{"compound": "Ba3O2", "space_group": "I41md", "method": "PBEsol", "conventional cell volume (Z = 4) [Å³]": 712.7}
{"compound": "orthorhombic Pb4Pt", "space_group": "Ccce, #68", "method": "EAM (force field)", "remark": "doubtful: it relaxed to a cell whose proportions differ from the given one's by over 8%", "conventional cell volume (Z = 4) [Å³]": 584.2}
{"compound": "trigonal Pb3SeTe2", "space_group": "P-3m1, #164", "method": "r²SCAN", "unit cell volume (6 atoms) [Å³]": 197.8}
{"compound": "trigonal HfPtS2Se2", "space_group": "P-3m1, #164", "method": "PBE+D3(BJ)", "unit cell volume (6 atoms) [Å³]": 124.3}
{"compound": "benitoite-type KMgO9P3", "method": "r²SCAN", "cell volume V (28 atoms) [Å³]": 373.2}
{"compound": "triclinic IInTe", "space_group": "P-1, #2", "method": "LDA", "unit cell volume [Å³]": 220.2, "number of formula units Z": 2, "volume per atom [Å³]": 36.71}
{"compound": "HfAu2", "space_group": "I4/mmm", "method": "PBEsol", "cell volume [Å³]": 107.2, "number of formula units Z": 2}
{"compound": "cubic ErIr2Zr3", "space_group": "Fd-3m, #227", "method": "r²SCAN", "volume of the conventional unit cell (Z = 16) [Å³]": 2031, "volume per atom [Å³]": 21.16}
{"compound": "ThAs", "space_group": "Fm-3m", "method": "r²SCAN", "volume of the conventional unit cell (8 atoms) [Å³]": 217.2}
{"compound": "AlBN2", "space_group": "Pmc21", "method": "PET-OMat-S (machine-learned potential)", "cell volume V [Å³]": 65.47, "number of formula units Z": 2}
{"compound": "trigonal CaCd2P2", "space_group": "P-3m1, #164", "method": "PET-OMAD-S (machine-learned potential)", "cell volume [Å³]": 108.2, "number of formula units Z": 1, "volume per atom [Å³]": 21.65}
{"compound": "NiCuAl", "space_group": "Cmcm", "method": "r²SCAN", "unit cell volume [Å³]": 140.1, "number of formula units Z": 4}
{"compound": "orthorhombic BiP4Y6", "space_group": "Cmcm, #63", "method": "r²SCAN+rVV10", "unit cell volume [Å³]": 1097, "number of atoms in the cell": 44}
{"compound": "tetragonal thallium indium ditelluride", "space_group": "I4/mcm, #140", "method": "PBE", "unit cell volume (Z = 4) [Å³]": 555.0, "volume per atom [Å³]": 34.69}
{"compound": "YTeS", "space_group": "Cmcm", "method": "r²SCAN+rVV10", "cell volume [Å³]": 348.2, "number of formula units Z": 4}
{"compound": "monoclinic BaBrP", "space_group": "Cc, #9", "method": "SevenNet-l3i5 (machine-learned potential)", "remark": "doubtful: it relaxed to a cell whose proportions differ from the given one's by over 8%", "unit cell volume (12 atoms) [Å³]": 408.2}